Computed values

| Crystal | Space group | System | Functional | Result |
|---|---|---|---|---|
| Ba4Ir3O10 | P21/c, no. 14 | neutral O vacancy (V_O), in the oxygen-rich limit, 4e position at fractional coordinates 0.47, 0.15, 0.73 | r2SCAN | unrelaxed formation energy 3.67 eV; change of net moment 0.0 μB |
| CuAu-ordered CuInS2 | P-4m2, no. 115 | neutral S vacancy (V_S), sulfur chemical potential at its upper limit | r2SCAN | unrelaxed formation energy 3.40 eV; change of net moment 0.0 μB |
| NbMnGe | P-62m, no. 189 | neutral Mn vacancy (V_Mn), manganese chemical potential at its upper limit | r2SCAN | unrelaxed formation energy 1.63 eV; change of net moment 2.4 μB |
| D03 Fe3Co | Fm-3m, no. 225 | neutral Fe vacancy (V_Fe), 4a site (0, 0, 0), Fe-rich conditions | r2SCAN | unrelaxed formation energy 2.05 eV; change of net moment -1.7 μB |
| La6Ni2Pd | Immm, no. 71 | neutral La vacancy (V_La), lanthanum-rich environment, lattice site 8n at (x, y, z) = (0.31, 0.33, 0) | r2SCAN | unrelaxed formation energy 2.26 eV; change of net moment 0.0 μB |
| TaRh2 | Pnma, no. 62 | neutral Ta vacancy (V_Ta), tantalum chemical potential at its upper limit | r2SCAN | unrelaxed formation energy 3.56 eV; change of net moment 0.0 μB |
| Bi2GeTe4 | R-3m, no. 166 | neutral Bi vacancy (V_Bi), bismuth chemical potential at its upper limit | r²SCAN+rVV10 | unrelaxed formation energy 2.53 eV |
| InNbTeO5(TeO3) | Pca21, no. 29 | neutral In vacancy (V_In), indium chemical potential at its upper limit | r2SCAN | unrelaxed formation energy 10.26 eV; change of net moment 1 μB |
| Ge2SeS | R3m, no. 160 | neutral Se vacancy (V_Se), selenium chemical potential at its upper limit | r²SCAN+rVV10 | unrelaxed formation energy 2.61 eV; change of net moment 0.0 μB |
| Ca5Ir | Pnma, no. 62 | neutral Ir vacancy (V_Ir), iridium chemical potential at its upper limit | r2SCAN | unrelaxed formation energy 2.04 eV; change of net moment 0.0 μB |
| La3CrWO6S3 | P63/m, no. 176 | neutral O vacancy (V_O), oxygen chemical potential at its upper limit | r2SCAN | unrelaxed formation energy 5.60 eV; change of net moment 0.0 μB |
| Sb2TeSe2 | R3m, no. 160 | neutral Sb vacancy (V_Sb), 3a site (0, 0, 0.21), Sb-rich conditions | r²SCAN+rVV10 | unrelaxed formation energy 2.05 eV |
| Ca5Ge2N6 | C2/m, no. 12 | neutral Ca vacancy (V_Ca), 4h position, fractional coordinates 0, 0.25, 0.5, under calcium-rich conditions | r2SCAN | unrelaxed formation energy 6.42 eV; change of net moment 2 μB |
| LiEr3Hg2 | Cmmm | neutral Li vacancy, Li-rich | r2SCAN | unrelaxed formation energy 0.98 eV |
| Cu3AsS4 | I-42m, no. 121 | neutral As vacancy (V_As), arsenic chemical potential at its upper limit | r2SCAN | unrelaxed formation energy 2.88 eV; change of net moment 0.0 μB |
| tetragonal Fe2B | - | neutral Fe vacancy (V_Fe), iron chemical potential at its upper limit | r2SCAN | unrelaxed formation energy 2.40 eV; change of net moment -2.3 μB |
| rutile (TiO2) | - | neutral O vacancy (V_O), oxygen chemical potential at its upper limit | r2SCAN | unrelaxed formation energy 6.22 eV |
| Ta2V3Si | P63/mmc, no. 194 | neutral Ta vacancy (Vac_Ta), tantalum chemical potential at its upper limit | r2SCAN | unrelaxed formation energy 4.82 eV |
| LaNi2AsN | Cmcm, no. 63 | neutral La vacancy (V_La), lanthanum chemical potential at its upper limit | r2SCAN | unrelaxed formation energy 6.57 eV; change of net moment 0.0 μB |
| B2 YMg | Pm-3m, no. 221 | neutral Y vacancy (V_Y), yttrium chemical potential at its upper limit | r2SCAN | unrelaxed formation energy 2.11 eV |
| La4Ga2O9 | P21/c, no. 14 | neutral La vacancy (V_La), in the lanthanum-rich limit, 4e position at fractional coordinates 0.17, 0.62, 0.57 | r2SCAN | unrelaxed formation energy 15.52 eV; change of net moment 1 μB |
| TaRuSi | Ima2, no. 46 | neutral Ru vacancy (V_Ru), 4a site (0, 0, 0.33), Ru-rich conditions | r2SCAN | unrelaxed formation energy 2.21 eV; change of net moment 0.0 μB |
| Sc4Pt3Cu | R-3m | neutral Pt vacancy, site 3a at 0 0 0, Pt-rich | r2SCAN | unrelaxed formation energy 2.48 eV; change of net moment 0.0 μB |
| BaIrIn4 | Pmma | neutral In vacancy, site 2f at 0.25 0.5 0.06, In-rich | r2SCAN | unrelaxed formation energy 1.68 eV; change of net moment 0.0 μB |